Calculated properties

Crystal & Symmetry & Method & T_c obtained from the isotropic Eliashberg equations with the r²SCAN functional [K] \\
\hline
monoclinic Sc6O5 & C2/m, #12 & isotropic Eliashberg theory in r2SCAN & 9.1 \\